DFT results

1. Ac11Cr4ThN20 (space group P4): r2SCAN cell volume V (Z = 1) 583.9 Å³, volume per atom 16.22 Å³
2. Al₂In₂NiPd₇ (space group Pm): r2SCAN+rVV10 cell volume V 179.6 Å³, number of formula units Z 1
3. Mo₅Nb₄Ta (space group P4/mmm): PBEsol cell volume V 162.6 Å³, number of atoms in the cell 10, volume per atom 16.26 Å³
4. MoO₉Te₂ (space group Cmmm): MACE-MPA-0 (machine-learned potential) cell volume V (Z = 2) 362.8 Å³, volume per atom 15.12 Å³
5. SrPbAsI (space group R3m): rev-vdW-DF2 cell volume V (hexagonal axes, 12 atoms) 415.3 Å³
6. Sc4Pd2In5 (space group Pbam): r2SCAN cell volume V 465.7 Å³, number of atoms in the cell 22
7. CoIrSiTi (space group F4̄3m): SevenNet-0 (machine-learned potential) (remark: not the ground state) cell volume V (Z = 4) 208.3 Å³, volume per atom 13.02 Å³
8. N₂NbTa (space group P6̄m2): PBE cell volume V 42.80 Å³, number of formula units Z 1, volume per atom 10.70 Å³
9. NbAlCo4 (space group F-43m): r2SCAN (remark: doubtful) cell volume V 299.5 Å³, number of atoms in the cell 24
10. BKN₂Na₂ (space group I4/mmm): r2SCANh cell volume V (12 atoms) 180.7 Å³
11. Heusler AlMn₂V: vdW-DF2 cell volume V (Z = 4) 205.0 Å³
12. In2GaN3 (space group P-3m1): PBE cell volume V 71.27 Å³, number of formula units Z 1
13. Hf₂SSe₂Te (space group P3m1): r2SCAN+D3(BJ) cell volume V 154.8 Å³, number of formula units Z 1
14. MnPt₆Ru (space group Fm3̄m): PBEsol cell volume V (32 atoms) 466.4 Å³, volume per atom 14.58 Å³
15. Cs₂HfInO₁₂V₃ (space group P2₁3): r2SCAN+U cell volume V 1263 Å³, number of formula units Z 4, volume per atom 16.62 Å³
16. Ni₂W₃ (space group P4/mmm): SevenNet-0 (machine-learned potential) cell volume V (10 atoms) 139.9 Å³
17. Ga₂H₆Sr (space group R3m): HSE06+D3(BJ) cell volume V (hexagonal axes) 379.3 Å³, number of atoms in the cell 27
18. WPt3 (space group P4/mmm): PBEsol cell volume V (Z = 1) 60.26 Å³, volume per atom 15.07 Å³
19. Be₂CuF₆ (space group C2/m): r2SCAN cell volume V (36 atoms) 479.5 Å³
20. CdCsLaSe₃ (space group Cmcm): r2SCAN+rVV10 cell volume V 801.6 Å³, number of formula units Z 4, volume per atom 33.40 Å³
21. SrCaF4 (space group Cmcm): PET-OMat-S (machine-learned potential) cell volume V 444.8 Å³, number of atoms in the cell 24
22. CrMn₂Si (space group P4/mmm): PBEsol cell volume V 42.51 Å³, number of formula units Z 1
23. AsGa₃NP (space group P3m1): PBEsol cell volume V 107.4 Å³, number of atoms in the cell 6
24. AsIn₃Te₄Zn (space group P1): PBEsol+D3(BJ) cell volume V (Z = 1) 269.8 Å³
25. NbS₃TaTe (space group P3m1): r2SCAN+D3(BJ) cell volume V 127.1 Å³, number of atoms in the cell 6, volume per atom 21.18 Å³
26. TiNbAu (space group P-3m1): r2SCAN cell volume V 101.6 Å³, number of formula units Z 2
27. Ge₂Y (space group C2/m): PBEsol cell volume V 252.4 Å³, number of formula units Z 4
28. Al2Cl2I3Br (space group P1): r2SCAN+D3(BJ) cell volume V 245.5 Å³, number of formula units Z 1, volume per atom 30.68 Å³
29. CsOSeTi (space group Pmm2): MACE-MPA-0 (machine-learned potential) cell volume V (4 atoms) 113.6 Å³
30. BeCd₃Te₄ (space group I4̄2m): r2SCAN+rVV10 cell volume V 496.8 Å³, number of formula units Z 2
31. InAgSi2O6 (space group I-42m): PBE cell volume V (Z = 2) 190.6 Å³, volume per atom 9.532 Å³
32. GeTiV (space group Pnma): PBE cell volume V 182.0 Å³, number of formula units Z 4